Task: estimate the r2SCAN meta-GGA result for orthorhombic TiMo2Cr2 [Cmcm].
Answer: enthalpy of formation 0.08 eV/atom

Task: estimate the r2SCAN meta-GGA result for HfTiCu [P4/mmm].
Answer: enthalpy of formation -0.11 eV/atom

Q: What does r2SCAN meta-GGA give for cubic V4SiS8 [F-43m]?
A: The enthalpy of formation is -1.09 eV/atom.

Q: What does r2SCAN meta-GGA give for PrGa2Al2 [I4/mmm]?
A: The enthalpy of formation is -0.51 eV/atom.

Q: What does r2SCAN+U give for monoclinic Ni2WO6 [P2/c]?
A: The enthalpy of formation is -1.48 eV/atom.

Q: What does r2SCAN+rVV10 give for rhombohedral TlInSn2Br6 [R3]?
A: The enthalpy of formation is -0.81 eV/atom.

Q: What does DFT (PBEsol) give for Ca2FeO2F2 [I4/mmm] (remark: doubtful)?
A: The enthalpy of formation is -2.82 eV/atom.

Q: What does optB88-vdW give for orthorhombic Ba2CuPdSn6 [Amm2] (remark: doubtful: it includes the strain energy of another functional's geometry)?
A: The enthalpy of formation is -0.56 eV/atom.